First-principles data

compound	symmetry	functional	unit cell volume [Å³]	number of formula units Z
lithium thioantimonite	Pna21	r²SCAN	551.0	4